Calculated properties

Q: What does HSE06 give for rhombohedral PbS₆Sr₂U in R3?
A: The calculated band gap is 1.5 eV.

Task: estimate the LDA result for HgPO2I in P21/m.
Answer: calculated band gap 1.0 eV

Task: estimate the r²SCAN+rVV10 result for monoclinic AuCd₂InS₂Se₂ in Cm.
Answer: calculated band gap 0.3 eV

Task: estimate the HSE06 result for orthorhombic perovskite strontium zirconate in Pnma.
Answer: calculated band gap 5.3 eV

Q: What does HSE03 give for tetragonal AsCaNZn in P4/nmm (on the lattice of CaNiAsN)?
A: The calculated band gap is 0.0 eV.

Q: What does HSE06 give for monoclinic Ag₂MoO₁₂Te₄ in C2/c?
A: The calculated band gap is 3.4 eV.

Q: What does r²SCAN+rVV10 give for orthorhombic AsIrS₃ in Pnma?
A: The calculated band gap is 0.8 eV.

Task: estimate the HSE06 result for GaCl3 in C2/m.
Answer: calculated band gap 5.6 eV

Task: estimate the HSE06 result for monoclinic F₆PuRbTl₂ in P2₁/c.
Answer: calculated band gap 2.8 eV

Task: estimate the HSE06 result for tetragonal BeF₄Mg in I4₁/amd.
Answer: calculated band gap 10.3 eV

Q: What does HSE06 give for PdW23N48 in C222?
A: The calculated band gap is 0.6 eV.

Task: estimate the HSE06 result for monoclinic Na₂NiO₆Os in P2₁/c.
Answer: calculated band gap 2.0 eV

Q: What does HSE06 give for orthorhombic Bi₂CaS₄ in Cmcm?
A: The calculated band gap is 1.7 eV.

Q: What does HSE06 give for trigonal CrCuO₆Pt in P3̄1c?
A: The calculated band gap is 0.0 eV.

Task: estimate the HSE06 result for tetragonal AlInMnS₄ in I4̄.
Answer: calculated band gap 3.3 eV

Q: What does HSE06 give for CuRh2 in P-3m1?
A: The calculated band gap is 0.0 eV.

Task: estimate the HSE06 result for monoclinic Ac₂LiO₆Ru in C2/m.
Answer: calculated band gap 2.5 eV

Q: What does HSE06 give for Rb4KPu3O12 in Im-3m?
A: The calculated band gap is 2.2 eV.

Q: What does HSE06 give for orthorhombic CoO₄Zn₃ in Pmn2₁?
A: The calculated band gap is 2.2 eV.

Q: What does HSE06 give for tetragonal AlCa₂O₄ in I4/mmm?
A: The calculated band gap is 0.0 eV.

Task: estimate the HSE06 result for rhombohedral F₆InP in R3̄m.
Answer: calculated band gap 5.7 eV

Task: estimate the CAM-B3LYP+SOC result for tetragonal AgCdCuSiTe₄ in I4̄ (+1% biaxial strain in the (110) plane).
Answer: calculated band gap 3.2 eV

As measured, SrSnO3 (Pnma) has a band gap of 4.0 eV (approximate value).
Task: estimate the HSE06 result for rhombohedral strontium stannate (SrSnO₃) in R3̄.
Answer: calculated band gap 4.5 eV

Task: estimate the SCAN+rVV10 result for triclinic C₆H₆In₂I₂Se₄ in P1̄ (at 1 GPa).
Answer: calculated band gap 2.7 eV

Q: What does DD-RSH-CAM give for LiZn2ScO4 in I-42m?
A: The calculated band gap is 6.1 eV.

Task: estimate the HSE06 result for tetragonal Ag₂O₄RbV in I4̄2m.
Answer: calculated band gap 2.8 eV

Task: estimate the r²SCAN+D4 result for the (112̄0) surface of trigonal potassium hexahydridosilicate (K₂SiH₆) in P3̄m1 (5.3 Å film).
Answer: calculated band gap 2.0 eV

Task: estimate the HSE06 result for tetragonal WZr₄ in I4/m (on the lattice of Ta4W).
Answer: calculated band gap 0.0 eV

Task: estimate the HISS result for MgCd2Hg2Te5 in I-4m2.
Answer: calculated band gap 1.3 eV

Task: estimate the WC result for ScTiInAl in I4/mmm (on the lattice of ZrScInAl).
Answer: calculated band gap 0.0 eV

Task: estimate the PBEsol result for orthorhombic AlGaNP in Pmc2₁ (at 9 GPa).
Answer: calculated band gap 0.2 eV

Task: estimate the HSE03 result for rhombohedral Ba₃Bi₂Ca₃H₃Sb in R32 (at 8 GPa).
Answer: calculated band gap 0.7 eV